{"formula": "actinium manganese rhenium nitride Ac3MnRe2N8", "sg": "P-3m1", "xc": "r²SCAN", "average QTAIM charge of Mn [e]": 1.38, "average QTAIM charge of Ac [e]": 2.12, "average QTAIM charge of Re [e]": 2.10, "average QTAIM charge of N [e]": -1.49}